* ZrCoBi [F-43m]: the relaxation of a second structure type (r²SCAN+rVV10) calculated Kohn–Sham gap of the PbFCl-type polymorph relative to the original structure -1.14 eV, ΔV/V0 (original phase → PbFCl-type) 0.80 %